Computed values

According to r2SCAN+rVV10, FeH3C4PO4 (space group Cc) has an electron effective mass m* of 6.30 m_e. At the r2SCAN+rVV10 level, the manganese iron sulfide MnFeS2 (space group P-4m2) (for T = 600 K) shows a phonon thermal conductivity in the a direction inside one 100 nm grain of 4.5 W/(m·K), a b-axis lattice thermal conductivity of a single 100 nm grain of 4.5 W/(m·K) and a lattice thermal conductivity κ_L of an individual 100 nm crystallite along the c axis of 0.79 W/(m·K). According to r2SCAN+rVV10, I-42d AgGaS2(101) on Pm-3m BaSnO3(100) has a separation work of 1.08 J m⁻², a shortest nearest-neighbor distance across the interface of 1.85 angstrom and an interface dipole Δ of 1.26 eV. According to r²SCAN, Cu2HfSe2S (space group C2/m) has an elastic stiffness constant C44 of 17.6 GPa, an elastic stiffness constant C55 of 30.9 GPa, an elastic stiffness constant C66 of 21.9 GPa, an elastic stiffness constant C15 of 16.0 GPa, an elastic stiffness constant C25 of 10.4 GPa and an elastic stiffness constant C35 of 11.8 GPa. At the r2SCAN with HSE06 band edges level, amorphous ZrO2 covered by crystalline MoRu, with 4.5 O/nm² at the interface (remark: a learned potential made the glass; doubtful) shows a barrier height Φ_Bp of 3.484 eV. According to r²SCAN, Li3Pm2TlSn intermetallic (space group R3m) has a formation energy of -0.45 eV/atom. At the r2SCAN+rVV10 level, the barium palladium sulfide BaPdS2 (space group Cmcm) (for T = 300 K) shows a phonon thermal conductivity in the a direction inside one 100 nm grain of 1.5 W/(m·K), a b-axis lattice thermal conductivity of a single 100 nm grain of 1.3 W/(m·K) and a lattice thermal conductivity κ_L of an individual 100 nm crystallite along the c axis of 2.6 W/(m·K). At the LDA level, Pd2AuIn3 intermetallic (space group P-3m1) shows a volume of 17.5 Å3/atom. At the r²SCAN level, the (100) face of MnFeCoRh intermetallic (space group F-43m) shows a γ_surf of 2.40 J m⁻². At the r²SCAN level, yttrium oxytelluride (space group I4/mmm) shows a high-frequency dielectric constant of 6.30, an ionic dielectric constant of 16.9, a refr. index of 2.51, a birefringence Δn of 0.300, a sub-bandgap reflectance of 0.185 and a high-frequency polarizability α_∞ of 14.6 Å³ per formula unit. At the HSE level, the H–Y complex (H_i–Y_Hf) in m-hafnium oxide shows a metastable (-1/0) defect level above the top of the valence band of 5.58 eV, a metastable (-1/0) defect level below the bottom of the conduction band of 0.11 eV, a metastable (-2/-1) defect level above the top of the valence band of 3.01 eV and a metastable (-2/-1) defect level below the bottom of the conduction band of 2.67 eV. At the r2SCAN+rVV10 level, Cu24Sb8Te32Cl (space group Cm) (spin-restricted) shows a volume of 27.4 Å3/atom. At the dielectric-dependent PBE0 level, the amorphous Mg0.6Al0.4O1.03N0.11/GaN interface (remark: a learned potential made the glass) shows a calculated dielectric film band gap (E_g) of 5.369 eV. At the r²SCAN level, wurtsalt ZnZrN2(11-20) surface (9.8 Å thick film) shows a conduction band minimum below the vacuum level of 1.94 eV. At the r²SCAN level, the (210) face of YbAu intermetallic (space group Pnma) (outermost layer Au, subsurface Yb) shows an electron work function of 3.21 eV. At the r²SCAN level, the barium silver scandium sulfide BaAgScS3 (space group P21/m) shows an average net Bader charge per Ag atom of 0.25 e, an average net Bader charge per Ba atom of 1.49 e, an average net Bader charge per Sc atom of 1.88 e and an average net Bader charge per S atom of -1.21 e. According to r2SCAN with HSE06 band edges, a substitutional O impurity at the Te site (O_Te) in RuAsTe (space group P21/c) (in the growth environment that most promotes this defect) (remark: further charges may be stable) has a formation energy (charge +2, Fermi level at VBM) of 1.94 eV, a formation energy (charge +1, Fermi level at VBM) of 2.14 eV, a formation energy (charge 0, Fermi level at VBM) of 2.31 eV and a formation energy (charge -1, Fermi level at VBM) of 3.66 eV. According to r²SCAN, the calcium rhodium arsenide CaRhAs (space group I41md) has a formation energy of -0.98 eV/atom. At the r2SCAN with HSE06's shift level, amorphous Si0.62B0.26Mg0.12O0.55N0.8 (remark: a learned potential made the glass) shows a calculated Tauc bandgap E_g of 4.760 eV and a n(633 nm) of 1.820. At the MPB, on r2SCAN with the gap of HSE06 level, YSbSe3 (space group Pnma) shows a minimum pitch between two waveguides at 1310 nm of 833 nm. At the r2SCAN+rVV10 level, Ba6RhAs2Br3 (space group C2/m) shows a conduction-band density-of-states effective mass of 3.8 m_e, an effective DOS N_c (T = 300 K) of 1.9e+20 cm⁻³, a spacing of the two lowest CBs of 0.14 eV, a hole effective mass m_p* of 8.3 m_e, a valence-band density-of-states effective mass of 15 m_e and an effective density of states for holes at T = 300 K of 1.5e+21 cm⁻³. At the HSE level, C6H9NO4 (space group P212121) shows a calculated E_g^dir of 6.18 eV and a calculated band-gap energy (incl. SOC) of 6.10 eV. According to GW (G0W0@HSE06), Cu2HgSnSe2S2 (space group Fmm2) has a Z_VBM of 0.72 and a quasiparticle renormalization factor Z at the CBM of 0.76. According to r²SCAN, Ca2Ni5Zn5 intermetallic (space group Pmmm) has a Ca 3d partial density of states at the Fermi level per eV per Ca atom of 0.29, a Ni 3d partial density of states at the Fermi level per eV per Ni atom of 0.51 and a Zn 3d partial density of states at the Fermi level per eV per Zn atom of 0.011. According to r²SCAN, ErScO2Te (space group P21/m) has an average net Bader charge per Er atom of 2.07 e, an average net Bader charge per Sc atom of 2.01 e, an average net Bader charge per O atom of -1.39 e and an average net Bader charge per Te atom of -1.29 e. At the r2SCAN+rVV10 level, LaPdTe (space group P-6m2) shows a calculated band-gap energy (incl. SOC) of 0.00 eV. At the r2SCAN+rVV10 level, BiAlSeCl4(112) surface (space group I-4) shows a γ_surf of 0.21 J m⁻². At the r²SCAN level, Mg4Pd2Cu intermetallic (space group R-3m) shows an interband ε_2 at 0.5 eV of 79, an interband ε_2 at 0.75 eV of 66, an interband ε_2 at 1 eV of 42, an interband ε_2 at 1.25 eV of 26, an interband ε_2 at 1.5 eV of 15 and an interband ε_2 at 2 eV of 6.9. According to r2SCAN+rVV10, amorphous Hf75Al25 oxide (remark: a learned potential made the glass; this method failed its lab check; its conductivities tend to be low) has an AF thermal conductivity at 100 K of 0.381 W/(m·K), an AF thermal conductivity at 150 K of 0.540 W/(m·K), an AF thermal conductivity at 200 K of 0.666 W/(m·K), an AF thermal conductivity at 250 K of 0.760 W/(m·K), an AF thermal conductivity at 400 K of 0.918 W/(m·K) and an AF thermal conductivity at 500 K of 0.968 W/(m·K). According to r2SCAN and r2SCAN+rVV10, ordered Mg0.5Cd0.5Se (space group P3m1) has a largest component of the Pockels tensor of 2.21 pm/V, a max. electro-optic FOM (n³r) of 25.8 pm/V and a largest n³r divided by the dielectric constant along the field of 3.28 pm/V. According to revPBE, niobium tin carbide MAX phase has an elastic modulus C33 of 243 GPa, an elastic modulus C44 of 90.8 GPa and an elastic modulus C66 of 78.0 GPa. According to r²SCAN, BaGeRuO5 (space group C2/c) has an electron effective mass m* of 1.00 m_e.